## Pd4Zn3Al intermetallic in I4/mmm, #139
r2SCAN+SOC results
V/N: 14.0 Å^3/atom

## KYTeS in R3m, #160
r2SCAN+rVV10 results
electron effective mass for density of states calculations: 1.5 m0
effective density of states for electrons at T = 300 K: 4.6e+19 cm^-3
energy separation to the next conduction band: 2.03 eV
hole effective mass mp*: 0.66 m0
density-of-states mass md* for holes: 1.4 m0
valence band effective density of states Nv at 300 K: 4.1e+19 cm^-3

## SrIr2O6 in P-31m, +0.75% uniaxial strain along [0001]
r2SCAN results
calculated band gap: 0.00 eV

## As2Se3 in P-1, #2, As self-interstitial
DD-RSH-CAM results
E(+/0) - E_VBM: 1.14 eV
E_CBM - E(+/0): 1.01 eV
E(0/-) - E_VBM: 1.25 eV
E_CBM - E(0/-): 0.89 eV